Computed values

1. K2ThSeS2 (C2/m), Pr on Th's site: r2SCAN+rVV10 with HSE06 band edges unpaired electrons outside 4f shells (charge +1) 0.00, unpaired electrons outside 4f shells (charge 0) 1, unpaired electrons outside 4f shells (charge -1) 0.00
2. InGaS3 (Cmc21), Tb dopant on an In site: r2SCAN+rVV10 with HSE06 band edges unpaired electrons outside 4f shells (charge +1) 1, unpaired electrons outside 4f shells (charge 0) 0.00
3. BeAl2SiN4 (I-42m), Tm dopant on an Al site: r2SCAN with HSE06 band edges unpaired electrons outside 4f shells (charge +1) 1, unpaired electrons outside 4f shells (charge 0) 0.00
4. TlCd(NO2)3 (R3), Tb dopant on a Cd site: r2SCAN with HSE06 band edges (remark: further charges may be stable) unpaired electrons outside 4f shells (charge +1) 0.00, unpaired electrons outside 4f shells (charge 0) 1
5. Li3HoSb2 (P-3m1), Eu on Ho's site: r2SCAN with HSE06 band edges (remark: further charges may be stable; Its formation energy is below zero at every Fermi level, so either the crystal takes up this defect in bulk, or a competing phase that would limit it isn't listed) unpaired electrons outside 4f shells (charge -1) 7
6. Na3NdSc2Te6 (C2/m), Na-on-Nd antisite defect: r2SCAN+rVV10 with HSE06 band edges (remark: further charges may be stable) unpaired electrons outside 4f shells (charge -1) 1, unpaired electrons outside 4f shells (charge -2) 0.00